When tetragonal Hf₄PtPd intermetallic in P4/mmm, No. 123 (biaxially strained by +1.5% in the (001) plane, cell otherwise fixed) is calculated with GGA-PBEsol, the DOS within ~0.2 eV of E_F is 0.540 states/eV per atom, the E_strained − E_unstrained is 9.079 meV atom⁻¹ and the ⟨σ_∥⟩ (tension positive) is 5.179 GPa.